Computed values

Sn2S3 (P21/m); r²SCAN+rVV10; B/G 1.96; longitudinal sound velocity vL 3.47 km/s; transverse sound velocity 1.91 km/s; average sound speed v_avg 2.13 km/s; Debye temp. 219 K; theoretical minimum κL 0.48 W/m·K
tetragonal Al6AuCuLa2 (P4mm, #99); r²SCAN (remark: metallic, and in good metals electrons carry most of the heat); B/G 1.58; longitudinal sound velocity vL 5.33 km/s; transverse sound velocity 3.12 km/s; average sound speed v_avg 3.46 km/s; Debye temp. 378 K; theoretical minimum κL 0.87 W/m·K
rhombohedral rhenium hexachloride (R-3, #148); r²SCAN+rVV10; B/G 1.71; longitudinal sound velocity vL 2.84 km/s; transverse sound velocity 1.63 km/s; average sound speed v_avg 1.81 km/s; Debye temp. 187 K; theoretical minimum κL 0.41 W/m·K
monoclinic C12H8Ca2O6 (P21/c, #14); r²SCAN+rVV10; B/G 2.32; longitudinal sound velocity vL 5.49 km/s; transverse sound velocity 2.87 km/s; average sound speed v_avg 3.22 km/s; Debye temp. 446 K; theoretical minimum κL 1.4 W/m·K
Ag2AuAsTe4 (P2/m); r²SCAN+rVV10 (remark: metallic, and in good metals electrons carry most of the heat); B/G 2.26; longitudinal sound velocity vL 3.16 km/s; transverse sound velocity 1.67 km/s; average sound speed v_avg 1.87 km/s; Debye temp. 189 K; theoretical minimum κL 0.42 W/m·K
AgSn2Sb (R-3m); r²SCAN+rVV10 (remark: metallic, and in good metals electrons carry most of the heat); B/G 3.13; longitudinal sound velocity vL 3.39 km/s; transverse sound velocity 1.61 km/s; average sound speed v_avg 1.81 km/s; Debye temp. 182 K; theoretical minimum κL 0.42 W/m·K
rhombohedral Co3La (R-3m, #166); r²SCAN (remark: metallic, and in good metals electrons carry most of the heat); B/G 2.70; longitudinal sound velocity vL 4.32 km/s; transverse sound velocity 2.15 km/s; average sound speed v_avg 2.42 km/s; Debye temp. 274 K; theoretical minimum κL 0.70 W/m·K
antiperovskite InPr3N; r²SCAN+rVV10 (remark: metallic, and in good metals electrons carry most of the heat); B/G 1.44; longitudinal sound velocity vL 4.68 km/s; transverse sound velocity 2.81 km/s; average sound speed v_avg 3.10 km/s; Debye temp. 312 K; theoretical minimum κL 0.65 W/m·K